{"compound": "Mg2Pt3O8", "space_group": "P6_3mc, No. 186", "method": "hybrid DFT (HSE06)", "magnetic moment [Bohr magnetons per atom]": 0.0}
{"compound": "Ni2CrTi3(PO4)6", "space_group": "R3, No. 146", "system": "temperature: 300 K", "method": "r2SCAN+U", "median mean free path of heat-carrying phonons [nm]": 37, "median group velocity of heat-carrying phonons [km s⁻¹]": 3.9, "median lifetime of heat-carrying phonons [ps]": 8.1}
{"compound": "MoRu3P2", "space_group": "Pmc21", "method": "DFT (r2SCAN)", "imaginary part of the interband dielectric function at 3 eV": 20, "imaginary part of the interband dielectric function at 5 eV": 13}
{"compound": "NH4Gd(C2O4)2·H2O", "space_group": "P2/c, No. 13", "method": "r2SCAN+rVV10", "rms atomic displacement of nitrogen per Cartesian direction at 298 K [Å]": 0.169, "rms atomic displacement of hydrogen per Cartesian direction at 298 K [Å]": 0.211, "rms atomic displacement of gadolinium per Cartesian direction at 298 K [Å]": 0.099, "rms atomic displacement of carbon per Cartesian direction at 298 K [Å]": 0.116, "rms atomic displacement of oxygen per Cartesian direction at 298 K [Å]": 0.142}
{"compound": "half-Heusler ScNiBi", "space_group": "F-43m, No. 216", "system": "(110)-oriented surface, 10.9 Å thick", "method": "DFT (r2SCAN)", "specific surface energy [J/m2]": 1.3}
{"compound": "NbVO4", "space_group": "Cmmm, No. 65", "method": "DFT (r2SCAN)", "density [g/cm^3]": 5.21, "decomposition energy ΔEd (compound minus competing phases) [meV atom⁻¹]": 34, "cohesive energy [eV atom⁻¹]": 6.53}
{"compound": "Cd5Hg2S6Se", "space_group": "Imm2", "system": "+1% uniaxial strain along [100]", "method": "Stillinger-Weber (force field)", "mean atomic volume [A^3/atom]": 25}
{"compound": "BaUBr6", "space_group": "Cc, No. 9", "method": "r2SCAN+rVV10", "average QTAIM atomic volume of Ba [Å3]": 28.5, "average QTAIM atomic volume of U [Å3]": 20.1, "average QTAIM atomic volume of Br [Å3]": 40.0}
{"compound": "tin sesquioxide (Sn2O3)", "space_group": "C2/m, No. 12", "system": "electrons as charge carriers", "method": "HSE06 with spin–orbit coupling", "thermopower at 300 K for a doping level of 1e+18 cm⁻³ [μV K⁻¹]": -420, "thermopower at 300 K for a doping level of 1e+19 cm⁻³ [μV K⁻¹]": -228, "thermopower at 300 K for a doping level of 1e+20 cm⁻³ [μV K⁻¹]": -77, "thermopower at 300 K for a doping level of 1e+21 cm⁻³ [μV K⁻¹]": -44}
{"compound": "Ca9Mg9Pd16Au2Si18", "space_group": "P1, No. 1", "system": "intermediate defect pair", "method": "hybrid DFT (HSE06)", "remark": "doubtful: it includes the strain energy of another functional's geometry", "pair association energy (negative favors association) [eV]": 0.055}
{"compound": "Y2FeB", "space_group": "R3m, No. 160", "method": "r2SCAN+rVV10", "optical dielectric constant (real part, 633 nm)": -1.2, "ε2 at 633 nm": 18}
{"compound": "Y8CuSe7", "space_group": "Fm-3m, No. 225", "method": "DFT (r2SCAN)", "principal EFG component Vzz at the Cu site [×10²¹ V/m²]": 0.00}
{"compound": "Ba2LuReO6", "space_group": "Fm-3m", "method": "DFT (r2SCAN)", "reflectivity at 450 nm [%]": 15, "reflectivity at 550 nm [%]": 11, "reflectivity at 633 nm [%]": 7, "reflectivity at 650 nm [%]": 6}
{"compound": "Hf4AlC2Se", "space_group": "P-6m2, No. 187", "method": "DFT (r2SCAN)", "mean atomic volume [A^3/atom]": 16}
{"compound": "Ti5ZnSb2", "space_group": "I4/mcm, No. 140", "system": "(101)-oriented surface, 11.4 Å thick", "method": "DFT (PBEsol)", "work function Φ [eV]": 3.8}
{"compound": "Ag2GaBO4", "space_group": "I-4, No. 82", "method": "DFT (r2SCAN)", "electron–LO-phonon coupling constant αe": 1.25, "Eb (electron polaron) [meV]": 69, "e⁻ polaron eff. mass [m_0]": 0.40, "mean LO phonon frequency ωLO [meV]": 55}